When HfZrBi [P4/nmm] is calculated with r2SCAN meta-GGA, the reflectance (450 nm) is 49 %, the reflectance (550 nm) is 49 %, the reflectance (633 nm) is 51 % and the reflectance (650 nm) is 51 %.